Computed values

Formula; Symmetry; Functional; Result
La3Sn4Bi; I4/mcm; DFT (r2SCAN); "mean atoms-in-molecules (AIM) charge on La 1.42 e; mean atoms-in-molecules (AIM) charge on Sn -0.72 e; mean atoms-in-molecules (AIM) charge on Bi -1.37 e"
Au4In3Si; Pmm2; DFT (r2SCAN); "mean atoms-in-molecules (AIM) charge on Au -0.73 e; mean atoms-in-molecules (AIM) charge on In 0.78 e; mean atoms-in-molecules (AIM) charge on Si 0.55 e"
tetragonal Ba6Au3N2; I4/mmm; DFT (r2SCAN); "mean atoms-in-molecules (AIM) charge on Ba 1.23 e; mean atoms-in-molecules (AIM) charge on Au -1.27 e; mean atoms-in-molecules (AIM) charge on N -1.79 e"
Hf3Mn2In3; P-62m; DFT (r2SCAN); "mean atoms-in-molecules (AIM) charge on Hf 1.12 e; mean atoms-in-molecules (AIM) charge on Mn -0.82 e; mean atoms-in-molecules (AIM) charge on In -0.58 e"
rhombohedral Mg2GaAs; R-3m; DFT (r2SCAN); "mean atoms-in-molecules (AIM) charge on Mg 1.59 e; mean atoms-in-molecules (AIM) charge on Ga -0.71 e; mean atoms-in-molecules (AIM) charge on As -2.47 e"
Y2SiSe; C2/c; DFT (r2SCAN); "mean atoms-in-molecules (AIM) charge on Y 1.76 e; mean atoms-in-molecules (AIM) charge on Si -2.05 e; mean atoms-in-molecules (AIM) charge on Se -1.47 e"
Cs2RbRhCl6; Fm-3m; r²SCAN+rVV10; "mean atoms-in-molecules (AIM) charge on Cs 0.88 e; mean atoms-in-molecules (AIM) charge on Rb 0.85 e; mean atoms-in-molecules (AIM) charge on Rh 1.05 e; mean atoms-in-molecules (AIM) charge on Cl -0.61 e"
orthorhombic Ni2Rh3Pt3; Pmmm; DFT (r2SCAN); "mean atoms-in-molecules (AIM) charge on Ni 0.43 e; mean atoms-in-molecules (AIM) charge on Rh 0.05 e; mean atoms-in-molecules (AIM) charge on Pt -0.34 e"
C14H16CoN6O4S2; P-1; r²SCAN+rVV10; "mean atoms-in-molecules (AIM) charge on Co 1.44 e; mean atoms-in-molecules (AIM) charge on C 0.45 e; mean atoms-in-molecules (AIM) charge on O -1.25 e; mean atoms-in-molecules (AIM) charge on N -1.35 e; mean atoms-in-molecules (AIM) charge on H 0.32 e; mean atoms-in-molecules (AIM) charge on S 0.12 e"
orthorhombic Ag2Ni2O5; Fmmm; r²SCAN+U; "mean atoms-in-molecules (AIM) charge on Ag 0.92 e; mean atoms-in-molecules (AIM) charge on Ni 1.40 e; mean atoms-in-molecules (AIM) charge on O -0.93 e"
monoclinic Mg2Cu2SbAs; Pm; DFT (r2SCAN); "mean atoms-in-molecules (AIM) charge on Mg 1.62 e; mean atoms-in-molecules (AIM) charge on Cu -0.56 e; mean atoms-in-molecules (AIM) charge on Sb -0.97 e; mean atoms-in-molecules (AIM) charge on As -1.16 e"
trigonal Rb2K6Au2O; P-31m; DFT (r2SCAN); "mean atoms-in-molecules (AIM) charge on Rb -0.17 e; mean atoms-in-molecules (AIM) charge on K 0.69 e; mean atoms-in-molecules (AIM) charge on Au -1.16 e; mean atoms-in-molecules (AIM) charge on O -1.52 e"
tetragonal Sc2ZrIr3; P4/mmm; DFT (r2SCAN); "mean atoms-in-molecules (AIM) charge on Sc 1.63 e; mean atoms-in-molecules (AIM) charge on Zr 1.74 e; mean atoms-in-molecules (AIM) charge on Ir -1.67 e"
tetragonal Mg6CuGa; I4/mmm; DFT (r2SCAN); "mean atoms-in-molecules (AIM) charge on Mg 0.69 e; mean atoms-in-molecules (AIM) charge on Cu -1.89 e; mean atoms-in-molecules (AIM) charge on Ga -2.25 e"
monoclinic Sr5Ca2Bi5; C2/m; r²SCAN+rVV10; "mean atoms-in-molecules (AIM) charge on Sr 1.38 e; mean atoms-in-molecules (AIM) charge on Ca 1.39 e; mean atoms-in-molecules (AIM) charge on Bi -1.94 e"
tetragonal Cs2IrCl2F4; I4/mmm; r²SCAN+rVV10; "mean atoms-in-molecules (AIM) charge on Cs 0.91 e; mean atoms-in-molecules (AIM) charge on Ir 1.86 e; mean atoms-in-molecules (AIM) charge on Cl -0.53 e; mean atoms-in-molecules (AIM) charge on F -0.66 e"
rhombohedral Y2PdTe; R3m; r²SCAN+rVV10; "mean atoms-in-molecules (AIM) charge on Y 1.70 e; mean atoms-in-molecules (AIM) charge on Pd -2.03 e; mean atoms-in-molecules (AIM) charge on Te -1.38 e"
CsAgCdCl4; P21/m; r²SCAN+rVV10; "mean atoms-in-molecules (AIM) charge on Cs 0.88 e; mean atoms-in-molecules (AIM) charge on Ag 0.59 e; mean atoms-in-molecules (AIM) charge on Cd 1.14 e; mean atoms-in-molecules (AIM) charge on Cl -0.65 e"
tetragonal NiCu2Al3; P4/mmm; DFT (r2SCAN); "mean atoms-in-molecules (AIM) charge on Ni -2.00 e; mean atoms-in-molecules (AIM) charge on Cu -1.47 e; mean atoms-in-molecules (AIM) charge on Al 1.64 e"
cubic MgVRh2; Fm-3m; DFT (r2SCAN); "mean atoms-in-molecules (AIM) charge on Mg 1.59 e; mean atoms-in-molecules (AIM) charge on V 1.14 e; mean atoms-in-molecules (AIM) charge on Rh -1.37 e"
monoclinic C6H6S5; P21/c; r²SCAN+rVV10; "mean atoms-in-molecules (AIM) charge on C -0.24 e; mean atoms-in-molecules (AIM) charge on H 0.05 e; mean atoms-in-molecules (AIM) charge on S 0.22 e"
monoclinic NaWBr6; C2/c; r²SCAN+U+rVV10; "mean atoms-in-molecules (AIM) charge on Na 0.90 e; mean atoms-in-molecules (AIM) charge on W 2.01 e; mean atoms-in-molecules (AIM) charge on Br -0.48 e"
BaCu3Ti4O12; Im-3; r²SCAN+U; "mean atoms-in-molecules (AIM) charge on Ba 1.51 e; mean atoms-in-molecules (AIM) charge on Cu 1.23 e; mean atoms-in-molecules (AIM) charge on Ti 2.39 e; mean atoms-in-molecules (AIM) charge on O -1.23 e"
Ag3CoF6; Immm; r²SCAN+U; "mean atoms-in-molecules (AIM) charge on Ag 0.84 e; mean atoms-in-molecules (AIM) charge on Co 1.73 e; mean atoms-in-molecules (AIM) charge on F -0.71 e"
monoclinic Na5Hf2F13; C2/m; DFT (r2SCAN); "mean atoms-in-molecules (AIM) charge on Na 0.91 e; mean atoms-in-molecules (AIM) charge on Hf 2.91 e; mean atoms-in-molecules (AIM) charge on F -0.80 e"
orthorhombic indium tungstate; -; DFT (r2SCAN); "mean atoms-in-molecules (AIM) charge on In 2.15 e; mean atoms-in-molecules (AIM) charge on W 3.01 e; mean atoms-in-molecules (AIM) charge on O -1.11 e"
monoclinic Cu5P; C2/m; DFT (r2SCAN); "mean atoms-in-molecules (AIM) charge on Cu 0.11 e; mean atoms-in-molecules (AIM) charge on P -0.56 e"
rhombohedral BaP2TeS8; R-3; DFT (r2SCAN); "mean atoms-in-molecules (AIM) charge on Ba 1.58 e; mean atoms-in-molecules (AIM) charge on P 1.60 e; mean atoms-in-molecules (AIM) charge on Te 1.27 e; mean atoms-in-molecules (AIM) charge on S -0.76 e"
triclinic Ti2ON2; P1; DFT (r2SCAN); "mean atoms-in-molecules (AIM) charge on Ti 2.16 e; mean atoms-in-molecules (AIM) charge on O -1.29 e; mean atoms-in-molecules (AIM) charge on N -1.52 e"
Ca2CrAsO6; P21/m; r²SCAN+U; "mean atoms-in-molecules (AIM) charge on Ca 1.60 e; mean atoms-in-molecules (AIM) charge on Cr 1.89 e; mean atoms-in-molecules (AIM) charge on As 2.85 e; mean atoms-in-molecules (AIM) charge on O -1.32 e"
monoclinic Y4Pt3Cu; Pm; DFT (r2SCAN); "mean atoms-in-molecules (AIM) charge on Y 1.69 e; mean atoms-in-molecules (AIM) charge on Pt -1.91 e; mean atoms-in-molecules (AIM) charge on Cu -1.02 e"
monoclinic LaNiAu; P21/c; DFT (r2SCAN); "mean atoms-in-molecules (AIM) charge on La 1.44 e; mean atoms-in-molecules (AIM) charge on Ni -0.51 e; mean atoms-in-molecules (AIM) charge on Au -0.94 e"